{"formula": "tantalum aluminum boride (Ta₂AlB)", "sg": "P6₃/mmc, hexagonal", "xc": "DFT-r2SCAN", "ε″ (interband, 0.5 eV)": 24, "ε″ (interband, 0.75 eV)": 21, "ε″ (interband, 1 eV)": 24, "ε″ (interband, 1.25 eV)": 26, "ε″ (interband, 1.5 eV)": 21, "ε″ (interband, 2 eV)": 15}
{"formula": "MgZr₃Ni₈ intermetallic", "sg": "R3m, rhombohedral", "xc": "DFT-r2SCAN", "ε″ (interband, 3 eV)": 16, "ε″ (interband, 5 eV)": 8.5}
{"formula": "iron phosphide (FeP₃)", "sg": "Im3̄, cubic", "xc": "DFT-r2SCAN", "ε″ (interband, 0.5 eV)": 17, "ε″ (interband, 0.75 eV)": 21, "ε″ (interband, 1 eV)": 17, "ε″ (interband, 1.25 eV)": 7.6, "ε″ (interband, 1.5 eV)": 5.7, "ε″ (interband, 2 eV)": 6.7}
{"formula": "palladium platinum telluride (PdPt₃Te₈)", "sg": "C2/m, monoclinic", "xc": "r²SCAN+rVV10", "ε″ (interband, 3 eV)": 9.4, "ε″ (interband, 5 eV)": 5.6}
{"formula": "Ti₄Rh₄Pt₅ intermetallic", "sg": "I4/m, tetragonal", "xc": "DFT-r2SCAN", "ε″ (interband, 0.5 eV)": 79, "ε″ (interband, 0.75 eV)": 63, "ε″ (interband, 1 eV)": 45, "ε″ (interband, 1.25 eV)": 42, "ε″ (interband, 1.5 eV)": 40, "ε″ (interband, 2 eV)": 33}
{"formula": "Hf6MoIn5", "sg": "Cmmm", "xc": "DFT-r2SCAN", "ε″ (interband, 3 eV)": 17, "ε″ (interband, 5 eV)": 11}
{"formula": "Ca₂LaNi₄Al₂ intermetallic", "sg": "C2/m, monoclinic", "xc": "DFT-r2SCAN", "ε″ (interband, 3 eV)": 9.4, "ε″ (interband, 5 eV)": 3.8}
{"formula": "AgBa₂F₂O₂", "sg": "I4/mmm, tetragonal", "xc": "DFT-r2SCAN", "ε″ (interband, 0.5 eV)": 0.00, "ε″ (interband, 0.75 eV)": 0.00, "ε″ (interband, 1 eV)": 0.05, "ε″ (interband, 1.25 eV)": 0.17, "ε″ (interband, 1.5 eV)": 0.15, "ε″ (interband, 2 eV)": 0.56}
{"formula": "CeNi₄Al intermetallic", "sg": "Cmmm, orthorhombic", "xc": "DFT-r2SCAN", "ε″ (interband, 0.5 eV)": 83, "ε″ (interband, 0.75 eV)": 60, "ε″ (interband, 1 eV)": 55, "ε″ (interband, 1.25 eV)": 47, "ε″ (interband, 1.5 eV)": 34, "ε″ (interband, 2 eV)": 21}
{"formula": "Zr₂Ru intermetallic", "sg": "I4/mmm, tetragonal", "xc": "DFT-r2SCAN", "ε″ (interband, 0.5 eV)": 79, "ε″ (interband, 0.75 eV)": 46, "ε″ (interband, 1 eV)": 25, "ε″ (interband, 1.25 eV)": 20, "ε″ (interband, 1.5 eV)": 20, "ε″ (interband, 2 eV)": 25}
{"formula": "Hf4C3S", "sg": "R-3m", "xc": "DFT-r2SCAN", "ε″ (interband, 3 eV)": 7.0, "ε″ (interband, 5 eV)": 9.4}
{"formula": "BaRuN3", "sg": "Cmcm", "xc": "DFT-r2SCAN", "ε″ (interband, 3 eV)": 9.6, "ε″ (interband, 5 eV)": 4.5}
{"formula": "YMnSi", "sg": "P4/nmm", "xc": "DFT-r2SCAN", "ε″ (interband, 0.5 eV)": 26, "ε″ (interband, 0.75 eV)": 23, "ε″ (interband, 1 eV)": 26, "ε″ (interband, 1.25 eV)": 24, "ε″ (interband, 1.5 eV)": 19, "ε″ (interband, 2 eV)": 20}
{"formula": "RuIrPd₂ intermetallic", "sg": "R3m, rhombohedral", "xc": "DFT-r2SCAN", "ε″ (interband, 0.5 eV)": 130, "ε″ (interband, 0.75 eV)": 87, "ε″ (interband, 1 eV)": 73, "ε″ (interband, 1.25 eV)": 56, "ε″ (interband, 1.5 eV)": 44, "ε″ (interband, 2 eV)": 33}
{"formula": "InGa₅ intermetallic", "sg": "P4/mmm, tetragonal", "xc": "DFT-r2SCAN", "ε″ (interband, 0.5 eV)": 130, "ε″ (interband, 0.75 eV)": 62, "ε″ (interband, 1 eV)": 48, "ε″ (interband, 1.25 eV)": 45, "ε″ (interband, 1.5 eV)": 42, "ε″ (interband, 2 eV)": 15}
{"formula": "MgRuZn₄ intermetallic", "sg": "Immm, orthorhombic", "xc": "DFT-r2SCAN", "ε″ (interband, 0.5 eV)": 19, "ε″ (interband, 0.75 eV)": 20, "ε″ (interband, 1 eV)": 14, "ε″ (interband, 1.25 eV)": 22, "ε″ (interband, 1.5 eV)": 18, "ε″ (interband, 2 eV)": 18}
{"formula": "WRu₃ intermetallic", "sg": "I4/mmm, tetragonal", "xc": "DFT-r2SCAN", "ε″ (interband, 3 eV)": 30, "ε″ (interband, 5 eV)": 11}
{"formula": "La₂Ag₂Al₃ intermetallic", "sg": "C2/m, monoclinic", "xc": "DFT-r2SCAN", "ε″ (interband, 3 eV)": 10, "ε″ (interband, 5 eV)": 6.9}
{"formula": "platinum arsenide (PtAs)", "sg": "P3̄m1, trigonal", "xc": "DFT-r2SCAN", "ε″ (interband, 0.5 eV)": 37, "ε″ (interband, 0.75 eV)": 29, "ε″ (interband, 1 eV)": 24, "ε″ (interband, 1.25 eV)": 20, "ε″ (interband, 1.5 eV)": 16, "ε″ (interband, 2 eV)": 18}
{"formula": "hafnium iridium silicide (HfIr₂Si₂)", "sg": "I4/mmm, tetragonal", "xc": "DFT-r2SCAN", "ε″ (interband, 3 eV)": 11, "ε″ (interband, 5 eV)": 9.9}
{"formula": "SrPdBi intermetallic", "sg": "P6₃/mmc, hexagonal", "xc": "r²SCAN+rVV10", "ε″ (interband, 0.5 eV)": 5.6, "ε″ (interband, 0.75 eV)": 8.7, "ε″ (interband, 1 eV)": 21, "ε″ (interband, 1.25 eV)": 5.2, "ε″ (interband, 1.5 eV)": 3.1, "ε″ (interband, 2 eV)": 12}
{"formula": "ScIr₂Ga intermetallic", "sg": "P4/mmm, tetragonal", "xc": "DFT-r2SCAN", "ε″ (interband, 0.5 eV)": 39, "ε″ (interband, 0.75 eV)": 65, "ε″ (interband, 1 eV)": 37, "ε″ (interband, 1.25 eV)": 33, "ε″ (interband, 1.5 eV)": 22, "ε″ (interband, 2 eV)": 21}
{"formula": "Al₃Au₂HfRhZr₂", "sg": "Amm2, orthorhombic", "xc": "DFT-r2SCAN", "ε″ (interband, 3 eV)": 12, "ε″ (interband, 5 eV)": 9.6}
{"formula": "BaMg₂Sn₂ intermetallic", "sg": "P4/nmm, tetragonal", "xc": "DFT-r2SCAN", "ε″ (interband, 3 eV)": 18, "ε″ (interband, 5 eV)": 5.0}